DFT results

Q: What does r²SCAN give for Co3MnN4 (#121)?
A: The density of states at the Fermi level is 0.31 per eV per atom.

Task: estimate the r²SCAN result for Sc6Ru7Al16 (Fm-3m).
Answer: density of states at the Fermi level 0.58 per eV per atom

Q: What does r²SCAN give for Sr3Pd3Si2 (#62)?
A: The density of states at the Fermi level is 0.39 per eV per atom.

Q: What does r²SCAN give for CaLa2N2 (#71)?
A: The density of states at the Fermi level is 0.36 per eV per atom.

Task: estimate the r²SCAN result for La2NiScS5 (#36).
Answer: density of states at the Fermi level 0.12 per eV per atom

Task: estimate the r²SCAN result for Cu8Si (#139).
Answer: density of states at the Fermi level 0.28 per eV per atom

Task: estimate the r²SCAN result for Hf2Rh4Pd2B (#139).
Answer: density of states at the Fermi level 0.52 per eV per atom

Task: estimate the r²SCAN result for rock-salt GaTe (Fm-3m).
Answer: density of states at the Fermi level 0.37 per eV per atom

Q: What does r²SCAN give for RhVO4 (#65)?
A: The density of states at the Fermi level is 0.39 per eV per atom.

Q: What does r²SCAN give for YMgAu2Al2 (#164)?
A: The density of states at the Fermi level is 0.45 per eV per atom.

Task: estimate the r²SCAN result for Y12InGa6 (Im-3).
Answer: density of states at the Fermi level 0.67 per eV per atom

Task: estimate the r²SCAN result for SrRhAsF (#129).
Answer: density of states at the Fermi level 0.33 per eV per atom

Task: estimate the r²SCAN result for VCr2Co5 (I4/mmm).
Answer: density of states at the Fermi level 0.58 per eV per atom

Task: estimate the r²SCAN result for Ni8Al2P (Immm).
Answer: density of states at the Fermi level 0.53 per eV per atom

Q: What does r²SCAN give for La3Rh3Ga (Cmcm)?
A: The density of states at the Fermi level is 0.47 per eV per atom.

Q: What does r²SCAN give for V2MoMn (#225)?
A: The density of states at the Fermi level is 0.48 per eV per atom.